Simulation summary

| compound | space group | functional | polycrystalline shear wave velocity [km s⁻¹] | Debye temperature from elastic constants [K] |
|---|---|---|---|---|
| ordered SrMgSi0.25Ge0.75 | Pm, No. 6 | DFT-PBEsol | 2.987 | 335.6 |
| HgCd3Zn2O6 | P1, No. 1 | MACE-MPA-0+D3(BJ) (machine-learned potential) | 1.668 | 227.7 |